Computed values

r2SCAN meta-GGA run on Ti4FeN2 (Cmcm) finished: states at the Fermi level per eV per atom of its element (Ti 3d) = 0.53, states at the Fermi level per eV per atom of its element (Fe 3d) = 0.67, states at the Fermi level per eV per atom of its element (N 2p) = 0.065